First-principles data

According to GGA-PBEsol, Sn$_{3}$SiGe$_{3}$C in P3m1 has a cell volume (8 atoms) of 188.4 Å³.

According to GGA-PBEsol, 4H-SiC in P6$_{3}$mc has a cell volume of 82.67 Å³ and a number of atoms in the cell of 8.

At the GGA-PBEsol level, NaMg$_{2}$AlTe$_{4}$ in I$\bar{4}$2m shows a cell volume of 536.5 Å³ and a number of formula units Z of 2.

At the GGA-PBE level, RhCo in R$\bar{3}$m shows a cell volume (hexagonal axes) of 77.34 Å³ and a number of formula units Z of 3.

According to r²SCAN, verneite (Na$_{2}$Ca$_{3}$Al$_{2}$F$_{14}$) has a cell volume of 1062 Å³, a number of atoms in the cell of 84 and a volume per atom of 12.64 Å³.

According to GGA-PBEsol, InGaPAs in R3m has a cell volume (hexagonal axes) of 288.6 Å³, a number of formula units Z of 3 and a volume per atom of 24.05 Å³.

According to GGA-PBE, GeWO$_{5}$ in Pmma has a cell volume of 155.9 Å³ and a number of formula units Z of 2.

At the r2SCAN+rVV10 level, La$_{7}$Sn$_{2}$Sb$_{5}$ in I4/mmm shows a cell volume of 977.2 Å³, a number of atoms in the cell of 28 and a volume per atom of 34.90 Å³.

According to GGA-PBE, Ge$_{3}$Sc$_{2}$Se$_{3}$Te$_{3}$ in C2/m has a cell volume of 577.6 Å³ and a number of formula units Z of 2.

At the HSE level, CdSiN$_{2}$ in Pmc2$_{1}$ shows a cell volume of 94.40 Å³, a number of formula units Z of 2 and a volume per atom of 11.80 Å³.

At the GGA-PBEsol level, HfAu$_{2}$Sn in Fm$\bar{3}$m shows a cell volume (Z = 4) of 308.5 Å³.

According to AM05, Mg$_{4}$AgAl$_{3}$ in P4/mmm has a cell volume of 150.2 Å³, a number of formula units Z of 1 and a volume per atom of 18.77 Å³.

At the SevenNet-l3i5 (machine-learned potential) level, Sc$_{4}$AlInSi$_{4}$ in P4/m shows a cell volume of 181.6 Å³ and a number of atoms in the cell of 10.

According to r²SCAN, Pd$_{3}$CuZn$_{2}$ in P4/mmm has a cell volume (6 atoms) of 81.86 Å³.

At the GGA-PBEsol level, HfZr$_{3}$O$_{8}$ in C2/m shows a cell volume (24 atoms) of 304.9 Å³.

According to r²SCAN, Pb2HgSSe2 in Cmc21 has a cell volume of 688.4 Å³, a number of formula units Z of 4 and a volume per atom of 28.68 Å³.

According to r²SCAN, Zr$_{2}$Ge$_{2}$SbTe in P4/nmm has a cell volume of 267.7 Å³ and a number of formula units Z of 2.

At the r2SCAN+rVV10 level, SmBiS3 in Pnma shows a cell volume of 478.8 Å³ and a number of atoms in the cell of 20.

At the PET-OMat-S (machine-learned potential) level, Ag$_{2}$B$_{2}$SSe$_{3}$ in C2 shows a cell volume of 297.2 Å³ and a number of formula units Z of 2.

According to vdW-DF3-opt2, Mo$_{3}$Rh$_{2}$Ni in P$\bar{6}$m2 has a cell volume of 84.55 Å³ and a number of atoms in the cell of 6.

According to r²SCAN, PrNdS$_{2}$F$_{2}$ in P4mm has a cell volume (6 atoms) of 109.4 Å³.

At the SCAN level, Na2AlH5 in P4/mmm shows a cell volume of 95.43 Å³ and a number of atoms in the cell of 8.

At the GGA-PBEsol level, HfMoN$_{2}$ in P$\bar{3}$m1 shows a cell volume (Z = 1) of 42.66 Å³.

According to r²SCAN, Ca$_{3}$CoN$_{3}$ in P6$_{3}$/m has a cell volume of 220.5 Å³ and a number of formula units Z of 2.